Simulation summary

According to r²SCAN+rVV10, MgCuAl (space group #62) has a width of the hyperbolic range of photon energy of 0.00 eV, a chroma C* of 2, a lightness L* of 87, a redness a* of -2, a yellowness b* of 0.00 and a least plasma energy over polarisations of 5.42 eV.

At the r2SCAN meta-GGA level, MgAl2Ge3 (space group #141) shows a width of the hyperbolic range of photon energy of 0.00 eV, a chroma C* of 1, a lightness L* of 93, a redness a* of 0.00, a yellowness b* of -1 and a least plasma energy over polarisations of 8.47 eV.

According to r2SCAN meta-GGA, YGe2 (space group Cmmm) has a width of the hyperbolic range of photon energy of 0.00 eV, a chroma C* of 5, a lightness L* of 80, a redness a* of 2, a yellowness b* of 5 and a least plasma energy over polarisations of 2.93 eV.

At the r2SCAN meta-GGA level, CaCo2B2 (space group #70) shows a width of the hyperbolic range of photon energy of 0.00 eV, a chroma C* of 10, a lightness L* of 77, a redness a* of -1, a yellowness b* of 10 and a least plasma energy over polarisations of 1.64 eV.

At the r2SCAN meta-GGA level, Ni3GaAl4Si (space group P3m1) shows a width of the hyperbolic range of photon energy of 0.00 eV, a chroma C* of 21, a lightness L* of 71, a redness a* of 20, a yellowness b* of 6 and a least plasma energy over polarisations of 5.78 eV.

According to r2SCAN meta-GGA, AuZn4Ga4 (space group #139) has a width of the hyperbolic range of photon energy of 0.00 eV, a chroma C* of 2, a lightness L* of 94, a redness a* of 1, a yellowness b* of -1 and a least plasma energy over polarisations of 9.04 eV.

According to r2SCAN meta-GGA, Zr2SeS2 (space group #12) has a width of the hyperbolic range of photon energy of 0.00 eV, a chroma C* of 16, a lightness L* of 58, a redness a* of 15, a yellowness b* of 7 and a least plasma energy over polarisations of 3.03 eV.

At the r2SCAN meta-GGA level, CaW2B6 (space group #71) shows a width of the hyperbolic range of photon energy of 0.00 eV, a chroma C* of 5, a lightness L* of 73, a redness a* of 0.00, a yellowness b* of 5 and a least plasma energy over polarisations of 4.11 eV.